Calculations on strontium thiogallate in Fddd with r2SCAN+rVV10 yield a volume of the unit cell of 5206 Å³ and a number of formula units Z of 32.